SnCuLuS3 in Cmcm by DFT-r2SCAN → high-frequency dielectric constant 9.92, frequency of the lowest Γ-point optical mode -71 cm⁻¹, maximum zone-center phonon frequency with LO-TO splitting 298 cm⁻¹